TaNb5CN2 in Cm / PET-OMat-S (machine-learned potential) / unit cell volume 250.4 Å³ / number of atoms in the cell 18 / volume per atom 13.91 Å³
In5N3As2 in R3m / PBEsol / cell volume (hexagonal axes) 596.9 Å³ / number of atoms in the cell 30